DFT results

## triclinic Hf₇ZrO₁₆ (hafnium zirconium oxide) [P1]
r²SCAN results
position of the strongest infrared absorption band: 393 cm⁻¹
I_IR of the strongest band: 4262 km/mol
summed IR intensity ΣI_IR: 25498 km/mol
maximum polar LO phonon wavenumber: 789 cm⁻¹

## La3Y13O24 [P1]
r²SCAN results
position of the strongest infrared absorption band: 274 cm⁻¹
I_IR of the strongest band: 2856 km/mol
summed IR intensity ΣI_IR: 34330 km/mol
maximum polar LO phonon wavenumber: 605 cm⁻¹